{"compound": "bismuth ferrite", "space_group": "Cm, No. 8", "method": "r2SCAN+U", "volume of the conventional unit cell (20 atoms) [Å³]": 272.0, "volume per atom [Å³]": 13.60}
{"compound": "SnC2", "space_group": "Pa-3, No. 205", "method": "r²SCAN", "volume of the unit cell [Å³]": 157.9, "number of atoms in the cell": 12, "volume per atom [Å³]": 13.16}
{"compound": "Ca3ZrTi2O9", "space_group": "P-3m1, No. 164", "method": "SevenNet-l3i5 (machine-learned potential)", "unit-cell volume (15 atoms) [Å³]": 191.7, "volume per atom [Å³]": 12.78}
{"compound": "Ta3V", "space_group": "Cmcm, No. 63", "method": "GGA-PBEsol", "conventional cell volume (16 atoms) [Å³]": 265.0}